amorphous Si65B29Y6 oxynitride with 38% N | r²SCAN+rVV10 (remark: a learned potential made the glass) | mass per unit volume 2.663 g/cm3 | elastic modulus (E) 111.677 GPa | average cation coordination 3.845 | average bond length d$_{avg}$ 1.688 Å | energy of formation -2.123 eV per atom